Simulation summary

When C₂₀H₃₆Cl₂CuN₁₂O₈ (P1̄, #2) is calculated with r2SCAN+rVV10, the valence band effective density of states N_v at 300 K is 4e+20 cm^-3, the splitting between the top valence band and the next same-spin band is 1.22 eV and the energy distance to the opposite-spin VBM is 0.75 eV. We ran r2SCAN+rVV10 on NpY₂Rb₃Te₆ (C2/m, #12) and found that its valence band effective density of states N_v at 300 K is 1.2e+19 cm^-3, its splitting between the top valence band and the next same-spin band is 0.21 eV and its energy distance to the opposite-spin VBM is 0.64 eV. When Gd₂(C₃H₂O₆)₃·6H₂O (R32, #155) is calculated with r2SCAN+rVV10, the valence band effective density of states N_v at 300 K is 2.3e+20 cm^-3, the splitting between the top valence band and the next same-spin band is 0.00 eV and the energy distance to the opposite-spin VBM is 0.01 eV. When AlCoCa₂O₅ (P1, #1) is calculated with r2SCAN+U, the valence band effective density of states N_v at 300 K is 1.3e+20 cm^-3, the splitting between the top valence band and the next same-spin band is 0.40 eV and the energy distance to the opposite-spin VBM is 0.20 eV. We ran r2SCAN+U on V₄MnNiO₁₂ (C2, #5) and found that its valence band effective density of states N_v at 300 K is 1.1e+21 cm^-3, its splitting between the top valence band and the next same-spin band is 0.09 eV and its energy distance to the opposite-spin VBM is 1.29 eV. When PuScLi₂S₄ (P2/m, #10) is calculated with r2SCAN, the valence band effective density of states N_v at 300 K is 4.6e+19 cm^-3, the splitting between the top valence band and the next same-spin band is 0.28 eV and the energy distance to the opposite-spin VBM is 1.63 eV. When NpAcO₄ (C2/c, #15) is calculated with r2SCAN, the valence band effective density of states N_v at 300 K is 3.5e+20 cm^-3, the splitting between the top valence band and the next same-spin band is 0.30 eV and the energy distance to the opposite-spin VBM is 1.53 eV. We ran r2SCAN+U on In2Nb6VCl18 (R-3) and found that its valence band effective density of states N_v at 300 K is 1.5e+19 cm^-3, its splitting between the top valence band and the next same-spin band is 0.47 eV and its energy distance to the opposite-spin VBM is 0.00 eV. We ran r2SCAN+U on Fe3(P2O7)2 (P1) and found that its valence band effective density of states N_v at 300 K is 1.8e+21 cm^-3, its splitting between the top valence band and the next same-spin band is 1.69 eV and its energy distance to the opposite-spin VBM is 1.43 eV. We ran r2SCAN on Na2AgCaF6 (P1) and found that its valence band effective density of states N_v at 300 K is 1.1e+21 cm^-3, its splitting between the top valence band and the next same-spin band is 0.99 eV and its energy distance to the opposite-spin VBM is 0.29 eV. We ran r2SCAN on NpBi₃Ag₃S₈ (R3̄m, #166) and found that its valence band effective density of states N_v at 300 K is 1.2e+19 cm^-3, its splitting between the top valence band and the next same-spin band is 0.42 eV and its energy distance to the opposite-spin VBM is 0.33 eV. We ran r2SCAN+U+rVV10 on CrNaCl₄ (C2/c, #15) and found that its valence band effective density of states N_v at 300 K is 6.4e+19 cm^-3, its splitting between the top valence band and the next same-spin band is 0.07 eV and its energy distance to the opposite-spin VBM is 0.11 eV.